DFT results

Calculations on CaPd3Si2 [P6/mmm] with GGA-PBEsol yield a volume of 16.7 Å³ per atom.

Calculations on LaCu2Si2 [I4/mmm] with GGA-PBE yield a theoretical band gap of 0.00 eV. In experiments on LaCu2Si2 (I4/mmm), the band gap is 0 eV (ThCr2Si2 type, a metal, no gap).

Calculations on K2Li2ZrSe4 [C222] with r²SCAN yield a density of 3.35 g/cm³, an energy above competing phases of 49 meV/atom and a cohesive energy of 3.79 eV/atom.

With GGA-PBEsol, we obtain for Ca2La3Ge3 [P6_3/mcm] a magnetic moment of 0.08 μB per atom.

With r²SCAN, we obtain for ilmenite-type NaMgCl3 a volume of 22.8 Å³ per atom.

Calculations on K2S2O3 [Pnma] with r2SCAN+rVV10 yield a density of 2.47 g/cm³, an energy above competing phases of 63 meV/atom and a cohesive energy of 4.05 eV/atom. When K2S2O3 (phase not stated) is measured, the density is 2.23 g/cm³ (298 K).

With r²SCAN, we obtain for B2 LuIr [Pm-3m] a density of 16.43 g/cm³, an energy above competing phases of -99 meV/atom, a cohesive energy of 6.74 eV/atom and a states at Fermi level of 0.31 per eV per atom.

With GGA-PBEsol, we obtain for Lu3TiN4 [Pm-3m] a theoretical band gap of 0.00 eV.